DFT results

| crystal | symmetry | functional | result |
|---|---|---|---|
| Hg4 Mg1 S5 | R3m | mBEEF | conventional cell volume (hexagonal axes) 763.3 Å³; number of formula units Z 3; volume per atom 25.44 Å³ |
| Ba1 Na1 Pb6 | P4/mmm | r2SCAN+rVV10 | conventional cell volume 245.4 Å³; number of atoms in the cell 8 |
| Ag1 S6 Sb2 Ta1 | Pmc2<sub>1</sub> | r2SCAN+rVV10 | conventional cell volume 461.2 Å³; number of formula units Z 2 |
| Bi2HgSe2Cl4 | C2/m | DFT (r2SCAN) | conventional cell volume (18 atoms) 529.6 Å³; volume per atom 29.42 Å³ |
| Co1 Ru1 Si2 Ti2 | Pmn2<sub>1</sub> | DFT (r2SCAN) | conventional cell volume 163.9 Å³; number of formula units Z 2 |
| In1 Na5 S4 | P2<sub>1</sub>/m | r2SCAN+D3(BJ) | conventional cell volume 448.8 Å³; number of atoms in the cell 20 |
| defect chalcopyrite cadmium indium telluride | - | PET-OMAD-S (machine-learned potential) | conventional cell volume (14 atoms) 481.9 Å³ |
| LaFeRhSi2 | F222 | DFT (PBEsol) | conventional cell volume 330.1 Å³; number of atoms in the cell 20; volume per atom 16.50 Å³ |
| Sr2ScCuO6 | Fm-3m | LDA+U | conventional cell volume (Z = 4) 459.6 Å³ |
| CoRu2Sb | Fm-3m | r2SCAN+rVV10 | conventional cell volume (Z = 4) 228.7 Å³ |
| Cd3 Ni1 Ti8 | P4/mmm | DFT (PBEsol) | conventional cell volume 201.6 Å³; number of formula units Z 1; volume per atom 16.80 Å³ |
| hcp germanium | - | DFT (PBEsol) | conventional cell volume 36.72 Å³; number of atoms in the cell 2; volume per atom 18.36 Å³ |